| Crystal | Space group | System | Functional | Remark | Result |
|---|---|---|---|---|---|
| AlInPSb | Pmc2_1 | Ge incorporated on the Sb sublattice, site fraction 1/8 | r²SCAN | doubtful | substitutional energy 0.6 eV |
| 3C-SiC(001)–TaPd3 interface | - | - | r²SCAN | - | interfacial energy γ 1.34 J m⁻² |